PBEsol, harmonic, at constant volume run on epsilon-tantalum nitride (TaN) in P6̄2m finished: harmonic heat capacity at 298 K by PBEsol = 35.8 J/(mol K) [observed: heat capacity 41 J/(mol K) (ε, hexagonal)]
r²SCAN, harmonic run on LaAcAl2O6 in Fm-3m finished: ratio of the lowest phonon gap's upper edge to its lower (1 if there is no gap) by r2SCAN = 1.02, zero-point energy by r2SCAN = 67.8 meV per atom, vibrational entropy at 298 K by r2SCAN = 188 J/(mol K)
PBEsol run on B₄P₃N in Cm finished: mean linear thermal expansion coefficient at 300 K = 4.505 10⁻⁶/K, mean Grüneisen parameter at 300 K = 1.103, heat capacity at constant pressure at 300 K = 114.16 J/(mol K), entropy at 298.15 K = 76.480 J/(mol K)
a learned potential, harmonic, on a structure that the potential relaxed and DFT didn't run on Na₃PO₄ (trisodium phosphate) in R3c finished: ratio of the lowest phonon gap's upper edge to its lower (1 if there is no gap) by a learned potential = 1.33, zero-point energy by a learned potential = 74.6 meV per atom, vibrational entropy at 298 K by a learned potential = 163.2 J/(mol K) [observed: Na3PO4 (tetragonal, P-421c): standard entropy 174 J/(mol K) (298 K)]
r²SCAN+rVV10, harmonic run on ZnAl2GeN4 in Pmn21, element: Ge finished: ratio of the lowest phonon gap's upper edge to its lower (1 if there is no gap) by r2SCAN = 1.06, zero-point energy by r2SCAN = 88.5 meV per atom, vibrational entropy at 298 K by r2SCAN = 106.4 J/(mol K), mean frequency of Ge's vibrations by r2SCAN = 287 cm⁻¹, mean force constant of Ge by r2SCAN = 469 N/m, root-mean-square displacement of Ge along one axis at 0 K by r2SCAN = 0.0323 Å
PBEsol run on B2 TiOs in Pm-3m finished: mean linear thermal expansion coefficient at 300 K = 5.599 10⁻⁶/K, mean Grüneisen parameter at 300 K = 1.720, heat capacity at constant pressure at 300 K = 46.00 J/(mol K), entropy at 298.15 K = 54.96 J/(mol K)
PET-OMAD-S (machine-learned potential) run on AgCuAl in P3m1 finished: entropy at 298.15 K = 99.06 J/(mol K)
PBEsol run on B2 MgAg in Pm3̄m finished: mean linear thermal expansion coefficient at 300 K = 20.42 10⁻⁶/K, mean Grüneisen parameter at 300 K = 2.001, heat capacity at constant pressure at 300 K = 49.40 J/(mol K), entropy at 298.15 K = 75.62 J/(mol K) [observed: linear thermal expansion coefficient 21 10⁻⁶/K (293 K), heat capacity 50.2 J/(mol K) (298 K)]
PBEsol run on wurtzite cadmium selenide (CdSe) in P6₃mc finished: lowest optical phonon at the zone centre (negative if imaginary) = 29.82 cm⁻¹, mean linear thermal expansion coefficient at 300 K = 3.408 10⁻⁶/K, thermal expansion coefficient across the c axis at 300 K = 3.853 10⁻⁶/K, thermal expansion coefficient along the c axis at 300 K = 2.518 10⁻⁶/K, mean Grüneisen parameter at 300 K = 0.377, heat capacity at constant pressure at 300 K = 48.18 J/(mol K) [observed: linear thermal expansion coefficient 3.8 10⁻⁶/K (300 K), linear thermal expansion coefficient 4.4 10⁻⁶/K (wurtzite, in the basal plane, 300 K), linear thermal expansion coefficient 2.76 10⁻⁶/K (wurtzite, along c, 300 K), heat capacity 48.8 J/(mol K) (wurtzite, 298 K)]
PET-OMAD-S (machine-learned potential) run on wurtzite beryllium oxide (BeO), at 6 GPa finished: entropy at 298.15 K = 14.200 J/(mol K) [observed: BeO (bromellite, P63mc) at ambient pressure: standard entropy 3.37 cal/(mol K) (298 K)]
PBEsol run on AgInTe2 in I-42d finished: mean linear thermal expansion coefficient at 300 K = 5.461 10⁻⁶/K, mean Grüneisen parameter at 300 K = 0.597, heat capacity at constant pressure at 300 K = 97.56 J/(mol K), entropy at 298.15 K = 189.40 J/(mol K) [observed: linear thermal expansion coefficient 4.3 10⁻⁶/K (chalcopyrite, polycrystal)]
PBEsol, harmonic run on chalcopyrite CdGeAs2 in I-42d finished: ratio of the lowest phonon gap's upper edge to its lower by PBEsol (1 if there is no gap) = 1.14, zero-point energy by PBEsol = 28.7 meV per atom, vibrational entropy at 298 K by PBEsol = 150.0 J/(mol K), harmonic heat capacity at 298 K by PBEsol = 94.4 J/(mol K) [observed: standard entropy 164.1 J/(mol K), heat capacity 96 J/(mol K)]